Computed values

[r²SCAN] Y3Rh6Si5 (Pmmn): formation energy relative to the convex hull = 61 meV atom⁻¹, E_coh = 5.99 eV/atom, total DOS at the Fermi energy = 0.37 per eV per atom, bare Sommerfeld coefficient = 12.2 mJ/(mol K²), mass per unit volume = 7.24 g cm⁻³
[PET-OMAD-S (machine-learned potential)] InHgSbSe (R3m, rhombohedral): S at 298.15 K = 189.08 J/(mol K)
[PBEsol+DMFT] MoP2 (Fd-3m): Sommerfeld constant = 4.863 mJ/(mol K²)
[r2SCAN+U] Ba2CaCu2MoO8 (P4/mmm): formation energy relative to the convex hull = 90 meV atom⁻¹, total DOS at the Fermi energy = 0.11 per eV per atom, bare Sommerfeld coefficient = 3.5 mJ/(mol K²), mass per unit volume = 6.00 g cm⁻³
[r²SCAN] Mg3Sr (Fm-3m): lowest optical-branch frequency at the BZ center (negative for an imaginary mode) = 155.0 cm⁻¹, average linear CTE at 300 K = 25.39 ppm/K, Grüneisen constant γ at 300 K = 1.523, Cp (300 K) = 100.32 J/(mol K), S at 298.15 K = 149.80 J/(mol K)
[r²SCAN] lanthanum platinum gold germanide La2PtAuGe4 (Amm2, orthorhombic): formation energy relative to the convex hull = 11 meV atom⁻¹, E_coh = 4.92 eV/atom, total DOS at the Fermi energy = 0.35 per eV per atom, bare Sommerfeld coefficient = 6.56 mJ/(mol K²), mass per unit volume = 9.18 g cm⁻³, formation energy with SOC = -0.866 eV/atom
[r²SCAN] scandium copper arsenide ScCuAs2 (I4/mmm, tetragonal): formation energy relative to the convex hull = 38 meV atom⁻¹, E_coh = 4.18 eV/atom, total DOS at the Fermi energy = 0.19 per eV per atom, bare Sommerfeld coefficient = 1.76 mJ/(mol K²), mass per unit volume = 6.33 g cm⁻³
[PBEsol+DMFT] intermetallic CoNiCu2 (R3m, rhombohedral): Sommerfeld constant = 44.76 mJ/(mol K²)
[r²SCAN] Hf6InSn (P4/mmm): formation energy relative to the convex hull = 15 meV atom⁻¹, E_coh = 5.70 eV/atom, total DOS at the Fermi energy = 0.69 per eV per atom, bare Sommerfeld coefficient = 13.04 mJ/(mol K²), mass per unit volume = 12.58 g cm⁻³, formation energy with SOC = -0.221 eV/atom
[PBEsol+DMFT] Ca3TaTi2O9 (P-3m1): Sommerfeld constant = 10.71 mJ/(mol K²)
[r²SCAN] barium strontium oxide Ba2SrO3 (P-3m1, trigonal): vibrational entropy at 50 K = 22.2 J/(mol K), vibrational entropy at 100 K = 69.0 J/(mol K), vibrational entropy at 200 K = 146.4 J/(mol K), vibrational entropy at 298 K = 199.8 J/(mol K), vibrational entropy at 600 K = 300.6 J/(mol K), vibrational entropy at 1000 K = 375.6 J/(mol K)
[PBEsol+DMFT] RhNa2SbSe4 (P2/m, monoclinic), 1/1 superlattice: Sommerfeld constant = 0.656 mJ/(mol K²)
[PBEsol+DMFT] Co2NiAl (Fm-3m), -1.6% uniaxial strain along [111]: Sommerfeld constant = 49.88 mJ/(mol K²)
[r²SCAN] HfZrAg6 (Pmm2): formation energy relative to the convex hull = 60 meV atom⁻¹, E_coh = 3.66 eV/atom, total DOS at the Fermi energy = 0.59 per eV per atom, bare Sommerfeld coefficient = 11.20 mJ/(mol K²), mass per unit volume = 10.52 g cm⁻³, formation energy with SOC = -0.001 eV/atom
[r²SCAN] barium cobalt silver nitride Ba2CoAgN (P4/mmm, tetragonal): formation energy relative to the convex hull = 43 meV atom⁻¹, E_coh = 3.69 eV/atom, total DOS at the Fermi energy = 0.46 per eV per atom, bare Sommerfeld coefficient = 5.35 mJ/(mol K²), mass per unit volume = 6.25 g cm⁻³
[r2SCAN, harmonic] titanium tantalum carbide Ti4TaC5 (I4/m, tetragonal): ratio of upper to lower edge energy of the lowest-energy phonon gap with the r2SCAN meta-GGA (taken as 1 if gapless) = 1.1, zero-point energy (ZPE) calculated with r2SCAN = 81.0 meV atom⁻¹, r2SCAN vibrational entropy at 298 K = 139 J/(mol K)